Computed values

tetragonal PdTeI in P4₂/mmc
functional: G₀W₀@r2SCAN
electron λ_inel (5 eV, G₀W₀): 1.6 nm
G0W0 quasiparticle lifetime of holes 2 eV below the Fermi level: 6.7 fs
inelastic mean free path (IMFP) of 2 eV holes from G₀W₀: 1.3 nm

cubic La (110)/LaYO₃ (100) junction
functional: r2SCAN+rVV10
remark: this method failed a lab check: work of separation
work of separation W_sep: 1.43 J/m²